Computed values

Compound	Symmetry	Case	Functional	Remark	Result
Cu3ScS3	R-3	-	r²SCAN with spin–orbit coupling	The undoped crystal's own electrons and holes change the coefficient by 10 μV/K or more up to 10¹⁸ per cm³ at 900 K, and the second set's often at heavier doping and lower temperature too. Those values hang on the gap, and on giving electrons and holes the same relaxation time. r2SCAN usually makes a gap too narrow. HSE06 gives these bands a gap of 1.95 eV	undoped carriers of each sign (600 K) 2.5e+15 per cm³; undoped carriers of each sign (900 K) 2.6e+17 per cm³
intermetallic HfPd$_6$Sn	P4/mmm	-	HSE06	-	theoretical band gap 0.0 eV
KAgPb2	Cmcm	-	r²SCAN	-	electrons per atom (filled shells, K 3p) 6.0; band centre from the Fermi level (filled shells, K 3p) -15.27 eV; electrons per atom (filled shells, Ag 4d) 9.8; band centre from the Fermi level (filled shells, Ag 4d) -5.03 eV; electrons per atom (filled shells, Pb 6s) 1.8; band centre from the Fermi level (filled shells, Pb 6s) -8.52 eV
intermetallic Ca$_3$Ni$_4$Sn$_4$	I-43m	-	r²SCAN	-	formation energy -0.5 eV/atom
intermetallic FeNi	I4$_1$/amd	(101) face	r²SCAN	-	surface energy 2.5 J/m2
CdAlSiN3	P21	-	vdW-DF-cx	doubtful: it includes the strain energy of another functional's geometry	formation energy -1.0 eV/atom
GaO (gallium(II) oxide)	Imm2	-	r²SCAN	-	bulk over shear modulus 1.75; longitudinal sound speed 5.38 km/s; transverse sound speed 3.06 km/s; mean sound speed 3.40 km/s; Debye temperature 408 K; minimum lattice thermal conductivity 1.0 W/(m K)
Fe$_7$(AsO$_4$)$_6$	P-1	-	r²SCAN+U	-	magnetic moment 0.0 μB/atom
LiIrGa2	Fm-3m	-	r²SCAN	-	unscreened plasma energy of free electrons 7.53 eV; lowest plasmon 18.88 eV; plasmonic quality −ε1/ε2 at 633 nm 1.0; sunlight absorbed by an opaque piece 31 %; daylight through a 10 nm film 48 %; mean interband ε2 from 800 to 2500 nm 18
W5Ta4	C2/m	on the lattice of W5Mo4	r²SCAN	-	lowest optical phonon at the zone centre (negative if imaginary) 90.20 cm⁻¹
intermetallic TaRuPdPt	Pmmm	-	r²SCAN	-	nearest neighbours (Pd–Pt) 2.72 Å; nearest neighbours (Ta–Ru) 2.72 Å
magnesium zinc sulfide (MgZn$_3$S$_4$)	Pm	-	r²SCAN	-	refractive indices for light polarised (at θ = 3° from z and φ = 0° from x) 2.213; refractive indices for light polarised (along b) 2.225; refractive indices for light polarised (at θ = 87° from z and φ = 180° from x) 2.231
AsS (arsenic(II) sulfide)	Pbcn	F incorporated on the S sublattice, Wyckoff 8d, x = 0.13, y = 0.12, z = 0.45	HSE06	-	transition level above valence band (+1/-1) 0.72 eV; transition level below conduction band (+1/-1) 0.49 eV
Ba$_2$MgAsP	Cmc2$_1$	-	r²SCAN+rVV10 and r²SCAN	-	strongest Raman line 85 cm-1; strongest Raman line percent of area 36; strongest Raman line efficiency 1200 ×10⁻⁹ per cm per sr; total Raman efficiency 3300 ×10⁻⁹ per cm per sr; mean electronic permittivity 7.78
HfTiO$_4$ (hafnium titanate)	Pm	-	HSEsol	-	electron effective mass 1.87 m_e
Ga2TeS4	I4/m	-	r²SCAN+rVV10	-	mean on site force constant (Ga) 182 N/m; mean on site force constant (Te) 89 N/m; mean on site force constant (S) 139 N/m
Ag$_2$CdSiSe$_2$S$_2$	C2	(100) face, top layer a half-occupied layer of Ag, then Se, from the bulk band edges	r²SCAN	-	surface electron affinity 4.0 eV
iron germanide (Fe$_2$Ge$_3$)	P-4c2	-	r²SCAN	-	electron effective mass 0.78 m_e
La2PtAl3	R-3m	neutral La vacancy, 24-atom cell	rMS-RPBEl	-	density of states within about 0.4 eV of the Fermi level 0.594 states/eV per atom
intermetallic NbWCo	Imma	-	r²SCAN	-	spin polarisation of a current along its best direction 2 %; largest altermagnetic splitting 0.69 eV; mean altermagnetic splitting 0.116 eV; lead of the best altermagnetic order over the best other 1.1 meV per magnetic atom
cesium silver uranium selenide (Cs$_2$AgU$_3$Se$_8$)	Cm	-	r²SCAN+rVV10	-	plasma frequency 0.56 eV; rms Fermi velocity 1.94 ×10⁵ m/s; lowest plasma frequency 0.01 eV; highest plasma frequency 0.97 eV
P-3m1 Ag$_2$BaS$_2$(0001) with a P-6m2 tungsten carbide (11-20) overlayer, coincidence cell 2	-	-	r²SCAN+rVV10 with HSE06 band edges	this method failed a lab check: a barrier's change between two metals on one substrate	electron barrier 0.0730 eV; hole barrier 1.91 eV
intermetallic Ni$_6$ZnAl$_8$	R-3	-	r²SCAN	-	formation energy -0.6 eV/atom
Cmc2$_1$ aluminum tetraoxycarbide (010)/Pnma lanthanum chromite (110) heterojunction	-	-	r²SCAN+rVV10 with HSE06 band edges	-	valence offset (film less substrate) -0.82 eV; conduction offset (film less substrate) -0.02 eV